r2SCAN gives monoclinic C3H9Br2IO [No. 15] a volume of the unit cell (Z = 8) of 1855 Å³ and a volume per atom of 14.49 Å³.

rSCAN predicts that trigonal Zn2STe [No. 156] has a unit cell volume of 95.69 Å³, a number of atoms in the cell of 4 and a volume per atom of 23.92 Å³.

r2SCAN+rVV10 gives PbSn4Te5 [I4/mmm] a unit cell volume of 649.0 Å³ and a number of formula units Z of 2.

vdW-DF-cx gives rhombohedral GaSiSe [No. 166] a cell volume (hexagonal axes, 18 atoms) of 417.8 Å³.

r2SCAN+rVV10 predicts that orthorhombic TiO(CO3) [No. 43] has a cell volume of 1084 Å³ and a number of formula units Z of 16.

MACE-MPA-0 (machine-learned potential) gives monoclinic TaNb3Ti2C6 [No. 12] a unit-cell volume (24 atoms) of 263.1 Å³.

EAM (force field) predicts that orthorhombic TiMo4 [No. 69] has a unit cell volume of 319.1 Å³, a number of formula units Z of 4 and a volume per atom of 15.95 Å³.

PBEsol predicts that tetragonal HgPbF4 [No. 123] has a cell volume (Z = 1) of 93.10 Å³.